Calculated properties

1. tetragonal ZnSnSe$_{2}$ (P$\bar{4}$m2): PET-MAD-S 1.6 (machine-learned potential) conventional cell volume 117.1 Å³, number of formula units Z 1